Calculated properties

Task: estimate the r2SCAN result for inverse spinel magnesium orthostannate in Imma, orthorhombic.
Answer: κ_L along a at 300 K (BTE, r2SCAN) 21.60 W m⁻¹ K⁻¹, lattice thermal conductivity along the b axis at 300 K (BTE, r2SCAN) 29.16 W m⁻¹ K⁻¹, lattice thermal conductivity κ_L in the c direction at 300 K from the phonon BTE with the r2SCAN functional 20.77 W m⁻¹ K⁻¹, Λ_50 at 300 K (phonon BTE, r2SCAN) 136.3 nm, directionally averaged lattice thermal conductivity κ_l at 300 K for a monoisotopic composition (Peierls–Boltzmann equation, r2SCAN) 24.79 W m⁻¹ K⁻¹ and four-phonon scattering fraction for heat-carrying modes at 300 K from the Boltzmann transport equation with r2SCAN 2.7 %

Q: What does r²SCAN+rVV10 give for defect chalcopyrite mercury gallium telluride?
A: The κ_L along a at 300 K (BTE, r2SCAN) is 1.94 W m⁻¹ K⁻¹, the lattice thermal conductivity along the b axis at 300 K (BTE, r2SCAN) is 1.94 W m⁻¹ K⁻¹, the lattice thermal conductivity κ_L in the c direction at 300 K from the phonon BTE with the r2SCAN functional is 1.88 W m⁻¹ K⁻¹, the Λ_50 at 300 K (phonon BTE, r2SCAN) is 77.4 nm, the directionally averaged lattice thermal conductivity κ_l at 300 K for a monoisotopic composition (Peierls–Boltzmann equation, r2SCAN) is 1.93 W m⁻¹ K⁻¹ and the four-phonon scattering fraction for heat-carrying modes at 300 K from the Boltzmann transport equation with r2SCAN is 14.2 %.

Task: estimate the r²SCAN+rVV10 result for orthorhombic silicon diarsenide in Pbam, orthorhombic.
Answer: κ_L along a at 300 K (BTE, r2SCAN) 5.43 W m⁻¹ K⁻¹, lattice thermal conductivity along the b axis at 300 K (BTE, r2SCAN) 1.76 W m⁻¹ K⁻¹, lattice thermal conductivity κ_L in the c direction at 300 K from the phonon BTE with the r2SCAN functional 42.77 W m⁻¹ K⁻¹, Λ_50 at 300 K (phonon BTE, r2SCAN) 87.2 nm, directionally averaged lattice thermal conductivity κ_l at 300 K for a monoisotopic composition (Peierls–Boltzmann equation, r2SCAN) 16.84 W m⁻¹ K⁻¹ and four-phonon scattering fraction for heat-carrying modes at 300 K from the Boltzmann transport equation with r2SCAN 7.0 %

Task: estimate the r2SCAN result for Er4O4S3 in Amm2.
Answer: κ_L along a at 300 K (BTE, r2SCAN) 7.73 W m⁻¹ K⁻¹, lattice thermal conductivity along the b axis at 300 K (BTE, r2SCAN) 9.78 W m⁻¹ K⁻¹, lattice thermal conductivity κ_L in the c direction at 300 K from the phonon BTE with the r2SCAN functional 3.56 W m⁻¹ K⁻¹, Λ_50 at 300 K (phonon BTE, r2SCAN) 25.5 nm, directionally averaged lattice thermal conductivity κ_l at 300 K for a monoisotopic composition (Peierls–Boltzmann equation, r2SCAN) 7.07 W m⁻¹ K⁻¹ and four-phonon scattering fraction for heat-carrying modes at 300 K from the Boltzmann transport equation with r2SCAN 5.9 %

Task: estimate the r2SCAN result for rhombohedral LaCsS2 in R-3m, rhombohedral.
Answer: κ_L along a at 300 K (BTE, r2SCAN) 3.16 W m⁻¹ K⁻¹, lattice thermal conductivity along the b axis at 300 K (BTE, r2SCAN) 3.16 W m⁻¹ K⁻¹, lattice thermal conductivity κ_L in the c direction at 300 K from the phonon BTE with the r2SCAN functional 2.04 W m⁻¹ K⁻¹, Λ_50 at 300 K (phonon BTE, r2SCAN) 17.4 nm, directionally averaged lattice thermal conductivity κ_l at 300 K for a monoisotopic composition (Peierls–Boltzmann equation, r2SCAN) 2.79 W m⁻¹ K⁻¹ and four-phonon scattering fraction for heat-carrying modes at 300 K from the Boltzmann transport equation with r2SCAN 12.6 %

Q: What does r²SCAN+rVV10 give for zinc silicate phase II?
A: The κ_L along a at 300 K (BTE, r2SCAN) is 9.70 W m⁻¹ K⁻¹, the lattice thermal conductivity along the b axis at 300 K (BTE, r2SCAN) is 9.70 W m⁻¹ K⁻¹, the lattice thermal conductivity κ_L in the c direction at 300 K from the phonon BTE with the r2SCAN functional is 10.63 W m⁻¹ K⁻¹, the Λ_50 at 300 K (phonon BTE, r2SCAN) is 70.8 nm, the directionally averaged lattice thermal conductivity κ_l at 300 K for a monoisotopic composition (Peierls–Boltzmann equation, r2SCAN) is 10.25 W m⁻¹ K⁻¹ and the four-phonon scattering fraction for heat-carrying modes at 300 K from the Boltzmann transport equation with r2SCAN is 7.1 %.

Q: What does r2SCAN give for PbSb2O6-type calcium metaantimonate?
A: The κ_L along a at 300 K (BTE, r2SCAN) is 16.60 W m⁻¹ K⁻¹, the lattice thermal conductivity along the b axis at 300 K (BTE, r2SCAN) is 16.60 W m⁻¹ K⁻¹, the lattice thermal conductivity κ_L in the c direction at 300 K from the phonon BTE with the r2SCAN functional is 6.11 W m⁻¹ K⁻¹, the Λ_50 at 300 K (phonon BTE, r2SCAN) is 44.9 nm, the directionally averaged lattice thermal conductivity κ_l at 300 K for a monoisotopic composition (Peierls–Boltzmann equation, r2SCAN) is 13.26 W m⁻¹ K⁻¹ and the four-phonon scattering fraction for heat-carrying modes at 300 K from the Boltzmann transport equation with r2SCAN is 4.3 %.

Q: What does r2SCAN give for orthorhombic Li4TiO4 (lithium orthotitanate) in Cmcm, orthorhombic?
A: The κ_L along a at 300 K (BTE, r2SCAN) is 9.70 W m⁻¹ K⁻¹, the lattice thermal conductivity along the b axis at 300 K (BTE, r2SCAN) is 8.31 W m⁻¹ K⁻¹, the lattice thermal conductivity κ_L in the c direction at 300 K from the phonon BTE with the r2SCAN functional is 12.10 W m⁻¹ K⁻¹, the Λ_50 at 300 K (phonon BTE, r2SCAN) is 28.4 nm, the directionally averaged lattice thermal conductivity κ_l at 300 K for a monoisotopic composition (Peierls–Boltzmann equation, r2SCAN) is 10.13 W m⁻¹ K⁻¹ and the four-phonon scattering fraction for heat-carrying modes at 300 K from the Boltzmann transport equation with r2SCAN is 7.4 %.